DFT results

r2SCAN+rVV10 gives KLiTe2 in No. 62 a unit cell volume of 509.0 Å³ and a number of formula units Z of 4.
PBEsol predicts that MoCoGaC in No. 187 has a unit cell volume (8 atoms) of 93.04 Å³ and a volume per atom of 11.63 Å³.
SevenNet-l3i5 (machine-learned potential) predicts that HHgOF in Pnma has a unit cell volume of 223.5 Å³ and a number of atoms in the cell of 16.
PBEsol gives Al4S4TeSe in No. 44 a unit cell volume (20 atoms) of 488.0 Å³.
HISS predicts that B2 VRu in Pm-3m has a unit cell volume of 25.89 Å³ and a number of atoms in the cell of 2.
r2SCAN+rVV10 predicts that Zr2InN in No. 194 has a unit cell volume of 138.6 Å³ and a number of formula units Z of 2.
PET-OMAD-S (machine-learned potential) gives Ga4B3As7 in R3m a unit cell volume (hexagonal axes) of 783.0 Å³ and a number of atoms in the cell of 42.
TPSS predicts that CuPt-ordered InGaAs2 has a unit cell volume (hexagonal axes, 12 atoms) of 315.1 Å³ and a volume per atom of 26.26 Å³.